Computed values

Q: What does hybrid DFT (HSE06) give for KO₃Ta (Pm-3m, #221)?
A: The cell volume is 63.40 Å³, the number of atoms in the cell is 5 and the volume per atom is 12.68 Å³.

Task: estimate the DFT (r2SCAN) result for Zn4TlAs3 (Amm2).
Answer: cell volume (Z = 2) 345.1 Å³

Task: estimate the DFT (r2SCAN) result for W3Mo3Rh2 (P-4m2).
Answer: cell volume 122.0 Å³ and number of formula units Z 1

Q: What does DFT-PBEsol give for NbSb₂Sr (R-3m, #166)?
A: The cell volume (hexagonal axes, 12 atoms) is 322.9 Å³ and the volume per atom is 26.91 Å³.

Q: What does DFT-PBEsol give for K2Mg2AsBi (P4mm)?
A: The cell volume is 177.9 Å³ and the number of formula units Z is 1.

Q: What does PET-MAD-S 1.6 (machine-learned potential) give for GaPZr₂ (R-3m, #166)?
A: The cell volume (hexagonal axes, 12 atoms) is 234.3 Å³.

Q: What does DFT-PBEsol give for Sc8Ru6CoRh (Cmmm)?
A: The cell volume (32 atoms) is 502.7 Å³ and the volume per atom is 15.71 Å³.

Q: What does r²SCAN+D4 give for TaMoTe4 (Pmn21)?
A: The cell volume (12 atoms) is 315.0 Å³.

Task: estimate the DFT (r2SCAN) result for Ge₂Hf₂NaOV₂ (P4/nmm, #129).
Answer: cell volume 260.0 Å³ and number of formula units Z 2

Task: estimate the DFT-PBEsol result for PdTe₂ (Pa-3, #205).
Answer: cell volume (12 atoms) 284.0 Å³

Task: estimate the DFT (r2SCAN) result for GeSi (R3m, #160).
Answer: cell volume (hexagonal axes, 30 atoms) 641.2 Å³

Task: estimate the DFT-PBEsol result for double perovskite MgO₆Sr₂W (I4/m, #87).
Answer: cell volume (Z = 2) 246.0 Å³

Task: estimate the DFT-PBEsol result for BaSi₂ (R-3m, #166).
Answer: cell volume (hexagonal axes) 459.4 Å³ and number of atoms in the cell 18

Task: estimate the DFT-PBEsol result for Al2GeSiO7 (Cm).
Answer: cell volume 233.3 Å³ and number of atoms in the cell 22

Task: estimate the DFT (r2SCAN) result for Cu₃N₃Ti₄Zr₂ (C2/c, #15).
Answer: cell volume (48 atoms) 621.6 Å³

Q: What does DFT (r2SCAN) give for Bi2SnF8 (C2/m)?
A: The cell volume is 317.0 Å³ and the number of formula units Z is 2.

Q: What does SevenNet-l3i5 (machine-learned potential) give for GaInMg₂O₅ (P6₃/mmc, #194)?
A: The cell volume is 218.8 Å³, the number of formula units Z is 2 and the volume per atom is 12.16 Å³.

Task: estimate the r²SCAN+D3(BJ) result for MoSe₂Te₂W (P-6m2, #187).
Answer: cell volume 137.0 Å³ and number of formula units Z 1

Task: estimate the DFT (r2SCAN) result for GdSi2 (P6/mmm).
Answer: cell volume 57.96 Å³ and number of formula units Z 1

Task: estimate the DFT-PBEsol result for AlAuO₃ (C2/c, #15).
Answer: cell volume 225.5 Å³ and number of formula units Z 4

Task: estimate the AM05 result for CoRhSi4 (I422).
Answer: cell volume 155.0 Å³ and number of formula units Z 2

Q: What does DFT-PBE give for Nd3Ga3Ge2O10S3 (P-62c)?
A: The cell volume is 663.6 Å³ and the number of atoms in the cell is 42.

Q: What does DFT (r2SCAN) give for BaPbPt₂ (P6₃/mmc, #194)?
A: The cell volume is 214.5 Å³, the number of atoms in the cell is 8 and the volume per atom is 26.81 Å³.

Task: estimate the r²SCAN+D3(BJ) result for S₆Sn₅Te₄ (P3m1, #156).
Answer: cell volume 398.5 Å³ and number of formula units Z 1

Q: What does DFT-PBEsol give for Ta2VIr3Rh3Co3 (P-1)?
A: The cell volume is 158.8 Å³ and the number of formula units Z is 1.

Task: estimate the DFT-PBE result for Ni3Pd3Sn2 (Pm).
Answer: cell volume 118.6 Å³ and number of atoms in the cell 8

Task: estimate the optB88-vdW result for cubic perovskite PbSnO3 (Pm-3m).
Answer: cell volume (Z = 1) 71.25 Å³

Task: estimate the hybrid DFT (HSE06) result for BaCdFP (P4/nmm, #129).
Answer: cell volume 180.5 Å³ and number of atoms in the cell 8

Task: estimate the DFT (r2SCAN) result for Te₃Tl₂ (Immm, #71).
Answer: cell volume 352.9 Å³, number of atoms in the cell 10 and volume per atom 35.29 Å³

Q: What does MACE-MPA-0 (machine-learned potential) give for Cu₇LuO₁₂ (Im-3, #204)?
A: The cell volume is 392.3 Å³, the number of atoms in the cell is 40 and the volume per atom is 9.807 Å³.

Q: What does r²SCAN+U give for FeVO(AsO4) (C2/c)?
A: The cell volume (32 atoms) is 382.7 Å³.

Q: What does r²SCAN+rVV10 give for NOF (P212121)?
A: The cell volume (Z = 4) is 160.3 Å³.